Calculated properties

crystal; space group; theory; result
CrRhPt14; P4/mmm; DFT-r2SCAN; "C11 379 GPa; C12 184 GPa; C13 215 GPa; C33 336 GPa; C44 84.2 GPa; C66 62.8 GPa"
La2ZnIn3; Cm; DFT-r2SCAN; C46 0.1 GPa
PbFe2(AsO4)2(OH)2; C2/m; r2SCAN+U; C46 1.1 GPa
Nb9MoO25; C2; r2SCAN+U; "C11 277 GPa; C12 119 GPa; C13 62.8 GPa; C22 306 GPa; C23 119 GPa; C33 278 GPa"
PdAuF4; C2/c; DFT-r2SCAN; "C11 59.5 GPa; C12 38.3 GPa; C13 30.4 GPa; C22 58.9 GPa; C23 21.2 GPa; C33 40.2 GPa"
ZnGeF4; P-1; r2SCAN+rVV10; "C44 25.9 GPa; C55 18.8 GPa; C66 30.3 GPa; C14 0.8 GPa; C15 -0.3 GPa; C16 -11.5 GPa"
Y2Rh12P7; P-3; DFT-r2SCAN; C15 0.6 GPa
LaMnAl11; C2/m; DFT-r2SCAN; C46 -8.5 GPa
La2InAl2; P4/mbm; DFT-r2SCAN; "C11 74.8 GPa; C12 35.6 GPa; C13 42.3 GPa; C33 96.7 GPa; C44 51.2 GPa; C66 8.4 GPa"
Bi(BF4)3; P63/m; DFT-r2SCAN; "C11 31.4 GPa; C12 16.2 GPa; C13 25.0 GPa; C33 81.4 GPa; C44 22.3 GPa"
Ti2O2F3; Cc; r2SCAN+U and HSE06; C46 -14.5 GPa
CaO2; Immm; DFT-r2SCAN; "C44 37.6 GPa; C55 73.6 GPa; C66 13.7 GPa"